Computed values

CaReF6 (R-3); GGA-PBEsol (remark: other calculations of this phase find no net moment); net magnetic moment: 3.00 μB/formula unit
BiFeO3 (P4mm); rSCAN; magnetic moment: 0.00 μB per formula unit
CO₄Sc₅ (I4/m); r²SCAN; net moment per formula unit: 0.00 μB
cubic AlH₆Na₃; HSE; net magnetic moment: 0.00 μB per formula unit
CdGeIn₁₀Se₅Te₁₃ (P1); r2SCAN+rVV10; net magnetic moment: 0.00 μB per formula unit
Cs2NiSnF6 (Fm-3m); r2SCAN+U; magnetic moment: 0.00 μB/formula unit
In2TiO5 (Pnma); HSE; magnetic moment: 0.00 μB/formula unit
In₇LaSe₂₀ (Cm); r2SCAN+rVV10; magnetic moment: 0.00 μB/formula unit
Cl₆CsFeMn (P312); HSE12s (remark: not the ground state); net magnetic moment: 10.00 μB/formula unit
Fe₂GeO₄ (Fd-3m); PBE0 (remark: in its own antiferromagnetic order); magnetic moment: 0.00 μB/formula unit
MgMn₂O₄ (Cmc2₁); WC; total spin moment: 0.00 μB/formula unit
Al₂MgN₄Sn (P-42₁c); r²SCAN; total magnetic moment: 0.00 μB per formula unit